{"compound": "Bi2 Ca1 O4", "space_group": "Imma", "system": "n-type carriers", "method": "HSE06 + spin-orbit coupling", "peak thermoelectric power factor per relaxation time at 300 K [×10¹⁰ W/(m K² s)]": 9.4, "peak thermoelectric power factor per relaxation time at 600 K [×10¹⁰ W/(m K² s)]": 20, "peak thermoelectric power factor per relaxation time at 900 K [×10¹⁰ W/(m K² s)]": 25}
{"compound": "CsCl-type GdAl", "space_group": "Pm-3m", "method": "r²SCAN", "magnetization M [μ_B/atom]": 0.0}
{"compound": "Ga3 Mg1 Rh4 Sr2", "space_group": "P-4m2", "method": "r²SCAN", "bulk modulus K [GPa]": 97}
{"compound": "amorphous Si62Ca38 oxide", "method": "r2SCAN+rVV10", "remark": "a learned potential made the glass; this method failed its lab check; its conductivities tend to be low", "thermal conductivity at 100 K from Allen-Feldman theory [W/mK]": 0.439, "thermal conductivity at 150 K from Allen-Feldman theory [W/mK]": 0.591, "thermal conductivity at 200 K from Allen-Feldman theory [W/mK]": 0.690, "thermal conductivity at 250 K from Allen-Feldman theory [W/mK]": 0.758, "thermal conductivity at 400 K from Allen-Feldman theory [W/mK]": 0.875, "thermal conductivity at 500 K from Allen-Feldman theory [W/mK]": 0.916}
{"compound": "B2 O4 Pd1", "space_group": "I-42d", "system": "interstitial H atom, at the allowed chemical potentials that minimize its formation energy", "method": "r2SCAN with HSE06 band edges", "formation energy (charge +1, Fermi level at VBM) [eV]": -0.06, "formation energy (charge 0, Fermi level at VBM) [eV]": 1.94}
{"compound": "Be2 Eu1 P2", "space_group": "P-3m1", "method": "r²SCAN", "N(E_F) [per eV per atom]": 0.21}
{"compound": "Ga4 Pd13 Y6", "space_group": "Im-3m", "method": "r²SCAN", "NN Pd–Ga separation [angstrom]": 2.58, "NN Y–Pd separation [angstrom]": 2.85}
{"compound": "Mg1 P2 Zn2", "space_group": "P-3m1", "method": "r2SCAN + spin-orbit coupling", "remark": "The undoped crystal's own electrons and holes change the coefficient by 10 μV/K or more up to 10¹⁸ per cm³ at 900 K, and the second set's often at heavier doping and lower temperature too. Those values hang on the gap, and on giving electrons and holes the same relaxation time. r2SCAN usually makes a gap too narrow. HSE06 gives these bands a gap of 1.22 eV", "intrinsic Seebeck coefficient at 600 K [uV/K]": -468, "intrinsic Seebeck coefficient at 900 K [uV/K]": -318}
{"compound": "GaN with an amorphous HfSiO4 overlayer", "method": "dielectric-dependent PBE0", "remark": "a learned potential made the glass", "calculated insulator band gap [eV]": 7.56}
{"compound": "Na2LaYSe4", "space_group": "P2/m", "method": "SevenNet-0 (machine-learned potential)", "shear modulus (VRH average) [GPa]": 17.39, "VRH-averaged elastic modulus E [GPa]": 44.54, "ν_H": 0.281, "aggregate compressional wave velocity V_P [km s⁻¹]": 3.588, "aggregate shear-wave velocity V_S [km s⁻¹]": 1.980, "elastic Debye temperature θ_D [K]": 217.4}
{"compound": "wolframite InTaO4", "method": "r²SCAN", "energy separation between the two highest valence bands [eV]": 0.03}
{"compound": "SrLa3V4O16", "space_group": "P-4m2", "method": "HSE06", "highest O on-site moment magnitude within atom-centered spheres [μB]": 0.21, "highest V on-site moment magnitude within atom-centered spheres [μB]": 0.14}
{"compound": "Cd4Hg2S4TeSe", "space_group": "P1", "system": "+4.5% biaxial strain in the (001) plane, other dimensions held", "method": "Stillinger-Weber (force field)", "frequency of the lowest Γ-point optical mode (negative values denote imaginary frequencies) [cm^-1]": 61.51}
{"compound": "Ge1 Rh2 Sc1", "space_group": "I4/mmm", "method": "r²SCAN", "mean atomic volume [Å³ per atom]": 15}
{"compound": "Cs2 F6 K1 Tl1", "space_group": "C2/m", "method": "r²SCAN", "energy above the hull (EAH) [meV atom⁻¹]": 0.0, "cohesive energy of the solid [eV/atom]": 3.64, "crystallographic density D_x [g/cm³]": 4.99, "formation energy E_f calculated with spin–orbit coupling (SOC) [eV/atom]": -2.675}
{"compound": "C3 Ga3 Nb4 Ta2", "space_group": "C2/c", "method": "r²SCAN", "average Bader volume per Ta atom [Å^3]": 13.9, "average Bader volume per Nb atom [Å^3]": 13.6, "average Bader volume per Ga atom [Å^3]": 19.0, "average Bader volume per C atom [Å^3]": 11.1}
{"compound": "C24H12Br2F8N6O2", "space_group": "P-1", "method": "r2SCAN+rVV10", "electron effective mass m* [mₑ]": 34.00}
{"compound": "Fe3 In16 Sc4", "space_group": "P4/mmm", "method": "r²SCAN", "per-atom electron population of the occupied Sc(3d) states": 1.9, "occupied Sc 3d band centre relative to E_F [eV]": -1.77, "per-atom electron population of the occupied Fe(3d) states": 6.8, "occupied Fe 3d band centre relative to E_F [eV]": -2.60, "per-atom electron population of the occupied In(5s) states": 1.1, "occupied In 5s band centre relative to E_F [eV]": -5.95}
{"compound": "C3 Cr2 La2", "space_group": "C2/m", "method": "SCAN", "DOS near E_F (about ±0.2 eV) [states/eV per atom]": 0.622}
{"compound": "Ba2 In2 Sb4 Sr1", "space_group": "C2/m", "method": "r2SCAN+rVV10", "plasma frequency ω_p [eV]": 0.96, "root-mean-square Fermi velocity [×10⁵ m/s]": 3.72, "bulk resistivity × electron mean free path [×10⁻¹⁶ Ω m²]": 209, "ω_p,min [eV]": 0.63, "ω_p,max [eV]": 1.17, "ρλ along the most favorable axis [×10⁻¹⁶ Ω m²]": 159}
{"compound": "Cu2 Ga1 Ni2 Zr1", "space_group": "Imm2", "method": "PBEsol", "aggregate shear-wave velocity V_S [km s⁻¹]": 2.691, "elastic Debye temperature θ_D [K]": 382.3}
{"compound": "Ag4Zn5", "space_group": "I4/mmm", "method": "r²SCAN", "optical dielectric constant (real part, 633 nm)": -19, "dielectric loss factor ε″ at 633 nm wavelength": 13}
{"compound": "glassy antimony-tellurium-selenium (57 at.% Sb, 28 at.% Te and 15 at.% Se)", "method": "r2SCAN+rVV10", "remark": "a learned potential made the glass; its conductivities tend to be high", "Cahill–Pohl κ_min at 300 K [W/mK]": 0.26, "Cahill-Pohl minimum thermal conductivity at high temperature [W/mK]": 0.27, "v_L [km s⁻¹]": 2.34, "transverse elastic wave velocity [km s⁻¹]": 1.29}
{"compound": "Cu1 S7 Si1 Y3", "space_group": "P6_3", "system": "Al incorporated on the Si sublattice, at the allowed chemical potentials that minimize its formation energy", "method": "r2SCAN with HSE06 band edges", "remark": "further charges may be stable", "formation energy (charge +1, Fermi level at VBM) [eV]": 1.11, "formation energy (charge 0, Fermi level at VBM) [eV]": 0.90, "formation energy (charge -1, Fermi level at VBM) [eV]": 1.30}